First-principles data

DFT (PBEsol) gives TaNi₅Al₄ [P4/mmm, tetragonal] (remark: without LO-TO splitting) an ω_max(Γ) of 350 cm-1.